UNa2Rb3F9 (P-3m1, No. 164) by r²SCAN+U → closest U–F contact distance 2.18 Å, closest Na–F contact distance 2.20 Å, closest Rb–F contact distance 2.69 Å